First-principles data

alpha-MoO3 in Pnma; r2SCAN; volume of the conventional unit cell (16 atoms): 208.0 Å³
CsCl-type iron monoaluminide; CHGNet 0.3.0 (machine-learned potential); volume of the conventional unit cell: 23.65 Å³; number of formula units Z: 1; volume per atom: 11.83 Å³
Tl5GaS4 in #59; r²SCAN+rVV10; volume of the conventional unit cell: 578.8 Å³; number of formula units Z: 2
As2O2Se in I4/mmm; r2SCAN; volume of the conventional unit cell (Z = 2): 142.7 Å³; volume per atom: 14.27 Å³
MgAg2In in #225; PBEsol; volume of the conventional unit cell: 292.8 Å³; number of formula units Z: 4
Sr2CrO4 in #139; r²SCAN+U; volume of the conventional unit cell (Z = 4): 364.3 Å³; volume per atom: 13.01 Å³
NiYSe in #38; PBEsol; volume of the conventional unit cell: 105.1 Å³; number of atoms in the cell: 6
CaIr2In in #51; r2SCAN; volume of the conventional unit cell (8 atoms): 164.6 Å³
LuNi4Sn2 in #140; r2SCAN; volume of the conventional unit cell: 440.2 Å³; number of atoms in the cell: 28
MnFeGa2Rh4O12 in #1; r²SCAN+U; volume of the conventional unit cell: 205.6 Å³; number of formula units Z: 1; volume per atom: 10.28 Å³
KLi2DyI6 in R3; r²SCAN+rVV10; volume of the conventional unit cell (hexagonal axes, Z = 3): 1114 Å³
AuCoP in #216; r²SCAN+rVV10; volume of the conventional unit cell: 178.6 Å³; number of atoms in the cell: 12; volume per atom: 14.88 Å³
Cu4In5Sn3 in #121; PBEsol; volume of the conventional unit cell: 500.4 Å³; number of formula units Z: 2
ZrIrNi in #11; r2SCAN; volume of the conventional unit cell (6 atoms): 95.15 Å³; volume per atom: 15.86 Å³
Mn4FeIr in #38; r2SCAN; volume of the conventional unit cell (12 atoms): 160.8 Å³
TaNb2Rh3 in #123; SevenNet-l3i5 (machine-learned potential); volume of the conventional unit cell: 96.54 Å³; number of formula units Z: 1